Calculated properties

compound	space group	method	result
orthorhombic BBr₃Rb	Pnnm	r2SCAN+rVV10	cell volume V (Z = 4) 565.6 Å³
rhombohedral As₄Ga₇PSb₂	R3m	GFN1-xTB (tight binding)	unit cell volume (hexagonal axes, 42 atoms) 1060 Å³; volume per atom 25.23 Å³
monoclinic Fe₄IrV	C2/m	r2SCAN	conventional cell volume (Z = 2) 151.1 Å³
orthorhombic Al₃Ca₃Cu₂	Pnma	r2SCAN	conventional cell volume 706.6 Å³; number of formula units Z 4
tetragonal Fe₅Te₄	I4/m	MACE-MPA-0 (machine-learned potential)	cell volume V (18 atoms) 361.3 Å³
hexagonal FeTi₆Zn₂	P6̄2m	r2SCAN	cell volume 142.6 Å³; number of formula units Z 1
Cu	Fm-3m	revPBE	unit-cell volume (4 atoms) 48.96 Å³; volume per atom 12.24 Å³
cubic GaSc₃	Pm3̄m	r2SCAN	cell volume (4 atoms) 84.01 Å³; volume per atom 21.00 Å³